Computed values

crystal  space group  system  lab value  theory  remark  result
Ca3MnN8Ta3  R-3m, No. 166  -  -  r²SCAN  -  occupation n_3d per Mn atom 5.1; normalized first moment of the occupied Mn 3d projected density of states about EF -4.35 eV; occupation n_5d per Ta atom 2.7; normalized first moment of the occupied Ta 5d projected density of states about EF -5.10 eV; occupation n_2p per N atom 4.3; normalized first moment of the occupied N 2p projected density of states about EF -4.25 eV
YCu3Se3  R-3  Zn substituting for Cu, 1 in 12  undoped YCu3Se3 (trigonal, P-3): band gap 0.88 eV (thermal gap from conductivity)  rVV10  -  theoretical largest Eg near the Fermi energy 0.708 eV; theoretical E_LUMO − E_HOMO 0.000 eV
gamma-Si3N4  Fd-3m  N vacancy, in the growth that favours it most  -  r²SCAN with HSE06 band edges  -  E_f(q = +3, EF = E_VBM) -2.73 eV; E_f(q = +2, EF = E_VBM) -1.65 eV; E_f(q = +1, EF = E_VBM) -0.27 eV; E_f(q = 0, EF = E_VBM) 3.66 eV; E_f(q = -1, EF = E_VBM) 8.32 eV
SeSnZn  P3m1, No. 156  -  -  GGA-PBEsol  without LO-TO splitting  highest Γ-point phonon frequency 158 1/cm
NbO4Ti  Cmmm, No. 65  -  -  PBEsol+DMFT  -  largest lasting magnetic moment of any d shell in the paramagnetic regime 0.190 Bohr magnetons; max. instantaneous d moment 1.445 Bohr magnetons; mass enhancement m*/m 1.188
Au2In2Sn  Cmcm, No. 63  -  -  r²SCAN  -  plasma frequency ωp 5.81 eV; root mean square (RMS) electron velocity on the Fermi surface 9.63 ×10⁵ m/s; interconnect figure of merit ρλ 14.6 ×10⁻¹⁶ Ω m²; minimum plasma frequency 4.38 eV; Drude plasma energy (maximum over directions) 6.66 eV; product of bulk resistivity and mean free path (ρ0λ) along the optimal axis 11.4 ×10⁻¹⁶ Ω m²
BaGa2MgPt  Imm2, No. 44  -  -  r²SCAN  -  magnitude of e²qQ/h at the Mg site 6.15 MHz; Mg NQR frequency ν_NQR (highest line) 1.73 MHz
Ag5PS4Br2  Amm2  -  -  r²SCAN  -  distance to the convex hull 0.0 meV per atom; cohesive energy (E_coh) 3.02 eV atom⁻¹; volumetric mass density 5.27 g/cm³
Ca3O7Sn2  Cmc21, No. 36  conduction electrons  -  HSE06 + SOC  -  thermopower at 600 K for a doping level of 1e+18 cm⁻³ -476 uV/K; thermopower at 600 K for a doping level of 1e+19 cm⁻³ -281 uV/K; thermopower at 600 K for a doping level of 1e+20 cm⁻³ -112 uV/K
Al5AsSb4  I-4  -  -  GGA-PBEsol  -  K0 57 GPa
C2Nb3  Cmcm, No. 63  -  -  GGA-PBEsol  -  E_f -0.52 eV atom⁻¹
LiBiSnTe3  P3m1  -  -  r²SCAN+rVV10  -  magnetic moment 0.00 μB per atom